monoclinic Ba2SnOF6 (Cc, no. 9) was studied in DFT-r2SCAN, where its electron–LO-phonon coupling constant αe equals 4.75, its electron-polaron binding energy Eb equals 200 meV, its polaron mass for electrons equals 2.4 m_e, its hole Fröhlich parameter αh equals 13.7 and its average ħω_LO equals 39 meV.
Within r2SCAN+rVV10 and r2SCAN, rhombohedral SrIn2P2 (R-3m, no. 166) is found to have an electron–LO-phonon coupling constant αe of 0.227, an electron-polaron binding energy Eb of 8.4 meV, a polaron mass for electrons of 0.11 m_e, a hole Fröhlich parameter αh of 0.334, a h⁺ polaron binding energy of 13 meV and a polaron-renormalized hole effective mass of 0.18 m_e.
BeO (F-43m) was studied in DFT-r2SCAN, where its electron–LO-phonon coupling constant αe equals 1.34, its electron-polaron binding energy Eb equals 187 meV, its polaron mass for electrons equals 0.61 m_e, its hole Fröhlich parameter αh equals 2.49, its h⁺ polaron binding energy equals 353 meV and its polaron-renormalized hole effective mass equals 2.9 m_e.
Within r2SCAN+rVV10 and r2SCAN, Ba2OTe (P4/nmm) is found to have an electron–LO-phonon coupling constant αe of 1.98, an electron-polaron binding energy Eb of 58 meV, a polaron mass for electrons of 0.58 m_e, a hole Fröhlich parameter αh of 3.85, a h⁺ polaron binding energy of 117 meV and an average ħω_LO of 29 meV.